Computed values

formula, space group, method, "lowest Γ-point optical phonon frequency (r2SCAN, negative if imaginary) [cm^-1]", r2SCAN frequency of the highest-lying Γ phonon before the LO-TO correction [cm^-1], lowest r2SCAN vibrational frequency among modes that double the unit cell (negative for an imaginary mode) [cm^-1], "r²SCAN minimum phonon frequency (negative if imaginary, otherwise set to 0) [cm^-1]", maximum phonon frequency (r2SCAN) [cm^-1], mode-averaged phonon frequency ω_avg from the r2SCAN meta-GGA [cm^-1]
SrMg2Bi2, P-3m1, "r²SCAN, harmonic", 56, 233, 38, 0, 263, 129
ordered Sr0.75Ca0.25O, "Pm-3m, No. 221", "r²SCAN, harmonic", 87, 348, 93, 0, 494, 231